compound, space group, method, remark, result
orthorhombic Li8BiSb2, "Immm, orthorhombic", r2SCAN+rVV10, -, elongation of the equilibrium morphology 1; degree of flatness of the equilibrium particle shape 1.062; area fraction of the dominant facet family in the Wulff shape 34 %; weighted surface energy of the Wulff shape 0.57 J/m2; 5 nm particle formation energy -0.563 eV atom⁻¹; sphericity of the equilibrium crystal shape 0.92
HfSi2O6, C2/c, r2SCAN meta-GGA, -, elongation of the equilibrium morphology 1.23; degree of flatness of the equilibrium particle shape 1.02; area fraction of the dominant facet family in the Wulff shape 44 %; weighted surface energy of the Wulff shape 1.06 J/m2; 5 nm particle formation energy -3.141 eV atom⁻¹; sphericity of the equilibrium crystal shape 0.86
hexagonal Ag2P3O9, "P63/mcm, hexagonal", r2SCAN meta-GGA, -, elongation of the equilibrium morphology 1.23; degree of flatness of the equilibrium particle shape 1; area fraction of the dominant facet family in the Wulff shape 52 %; weighted surface energy of the Wulff shape 0.356 J/m2; 5 nm particle formation energy -1.726 eV atom⁻¹; sphericity of the equilibrium crystal shape 0.92
tetragonal Dy4InSe3, "I4/mmm, tetragonal", r2SCAN+rVV10, -, elongation of the equilibrium morphology 1.06; degree of flatness of the equilibrium particle shape 1; weighted surface energy of the Wulff shape 0.84 J/m2; 5 nm particle formation energy -1.517 eV atom⁻¹; sphericity of the equilibrium crystal shape 0.82; relative area of the {001} form in the equilibrium morphology 28 %
cubic RuSn, "P213, cubic", r2SCAN meta-GGA, with most of the surface rearranged, elongation of the equilibrium morphology 1; degree of flatness of the equilibrium particle shape 1; weighted surface energy of the Wulff shape 1.383 J/m2; 5 nm particle formation energy 0.154 eV atom⁻¹; sphericity of the equilibrium crystal shape 0.93